C₅H₆N₂ (space group P2₁2₁2₁, #19) was studied in r2SCAN+rVV10, where its electron effective mass equals 2.70 m₀.
HfVMnC (space group I4mm, #107) was studied in r²SCAN, where its formation energy equals -0.55 eV per atom.
Within r²SCAN, Ag3Ga2Al6 (space group R-3m) (remark: metallic, and in good metals electrons carry most of the heat) is found to have a B/G of 5.48, a longitudinal wave velocity of 4.44 km/s, a transverse speed of sound of 1.70 km/s, a mean acoustic wave velocity of 1.93 km/s, a θ_Debye of 226 K and a minimum lattice thermal conductivity of 0.68 W/(m·K).
Within HSE, Ag₂MgGeS₄ (space group P-42m, #111) is found to have a calculated bandgap of 1.67 eV.